We ran r²SCAN0 on Co3Al2Si3O12 garnet and found that its unit cell volume is 1475 Å³ and its number of atoms in the cell is 160. When MgNi2O3 in R3m is calculated with r²SCAN+U, the volume of the unit cell (hexagonal axes, Z = 6) is 331.9 Å³. When tetragonal FeO(SO4) in No. 85 is calculated with r²SCAN+U, the volume of the unit cell (Z = 2) is 149.2 Å³. We ran r²SCAN on α-quartz SiO2 in P3221 and found that its unit cell volume (Z = 3) is 113.9 Å³. When cubic Y3PbC in No. 221 is calculated with PBEsol, the unit-cell volume is 114.5 Å³, the number of atoms in the cell is 5 and the volume per atom is 22.90 Å³. When Ba2Nb5O9 in P4/mmm is calculated with r²SCAN+rVV10, the unit cell volume is 212.2 Å³ and the number of formula units Z is 1. When cubic zinc sulphide (ZnS) in No. 221 is calculated with PBEsol, the volume of the conventional unit cell is 30.89 Å³ and the number of atoms in the cell is 2. When hexagonal RaBa2Lu2UO9 in No. 194 is calculated with r²SCAN, the unit-cell volume (Z = 2) is 500.4 Å³ and the volume per atom is 16.68 Å³. When tetragonal MgLaYO4 in No. 107 is calculated with MACE-MPA-0 (machine-learned potential), the unit cell volume (14 atoms) is 183.5 Å³. We ran r²SCAN-L on orthorhombic Ca4PdPtAu2P4 in No. 44 and found that its cell volume V (24 atoms) is 491.0 Å³ and its volume per atom is 20.46 Å³. We ran PBEsol on tetragonal CsPtCu5P2 in No. 123 and found that its cell volume V is 159.1 Å³ and its number of atoms in the cell is 9. When monoclinic ordered ZrI2Br0.75Cl0.25 in No. 8 is calculated with r²SCAN+D3(BJ), the unit-cell volume (32 atoms) is 1171 Å³. When hexagonal MgScNi in No. 189 is calculated with MACE-MPA-0 (machine-learned potential), the unit cell volume (9 atoms) is 160.7 Å³. When cubic UZr3C4 in No. 221 is calculated with r²SCAN, the conventional cell volume is 110.0 Å³ and the number of formula units Z is 1. We ran r²SCAN on Sc3AgAu2 in P4/mmm and found that its cell volume V (Z = 1) is 117.2 Å³ and its volume per atom is 19.54 Å³. We ran PBE on orthorhombic Sr2MgSb2 in No. 36 and found that its unit cell volume (Z = 4) is 691.6 Å³ and its volume per atom is 34.58 Å³. When orthorhombic Ta2Au3 in No. 69 is calculated with PET-OMAD-S (machine-learned potential), the volume of the conventional unit cell (Z = 4) is 339.1 Å³. When monoclinic Sr4BiO7 in No. 4 is calculated with r²SCAN, the unit cell volume (24 atoms) is 388.1 Å³. When tetragonal CuGeAs2 in No. 122 is calculated with PET-OMAD-S (machine-learned potential), the unit cell volume (Z = 4) is 337.1 Å³. When orthorhombic HfPb2GeO8 in No. 35 is calculated with LDA, the unit cell volume is 289.5 Å³ and the number of formula units Z is 2. When rhombohedral Sn2Ge2SSe3 in No. 160 is calculated with HSEsol, the conventional cell volume (hexagonal axes) is 570.2 Å³ and the number of formula units Z is 3. We ran r²SCAN on trigonal GeSi2 in No. 156 and found that its conventional cell volume (Z = 2) is 125.4 Å³. We ran r²SCAN+rVV10 on monoclinic ZnGa2As2 in No. 6 and found that its conventional cell volume is 423.8 Å³ and its number of formula units Z is 4. When Ag6InO8Cl in Fm-3m is calculated with r²SCAN, the unit cell volume is 945.9 Å³, the number of formula units Z is 4 and the volume per atom is 14.78 Å³. When tetragonal YAlAs2 in No. 122 is calculated with HSE06+D3, the unit-cell volume (16 atoms) is 357.1 Å³. We ran PET-MAD-S 1.6 (machine-learned potential) on orthorhombic RuGe2 in No. 64 and found that its cell volume (Z = 8) is 383.2 Å³. When cubic In7GaSb8 in No. 216 is calculated with r²SCAN+rVV10, the conventional cell volume is 2168 Å³, the number of formula units Z is 4 and the volume per atom is 33.88 Å³. When cubic LaSnAlTiO6 in No. 216 is calculated with SCAN, the unit-cell volume is 454.1 Å³, the number of atoms in the cell is 40 and the volume per atom is 11.35 Å³. We ran r²SCAN on orthorhombic sodium aurate (NaAuO2) in No. 63 and found that its volume of the unit cell (16 atoms) is 234.7 Å³ and its volume per atom is 14.67 Å³. When half-Heusler TiCoAs in No. 216 is calculated with PBE, the volume of the conventional unit cell is 176.2 Å³ and the number of atoms in the cell is 12. When monoclinic NbS2Br2 in No. 12 is calculated with r²SCAN+rVV10, the unit cell volume is 486.2 Å³ and the number of atoms in the cell is 20. When BaSiN2 in I-42d is calculated with PBEsol+D3(BJ), the conventional cell volume (16 atoms) is 225.4 Å³ and the volume per atom is 14.09 Å³.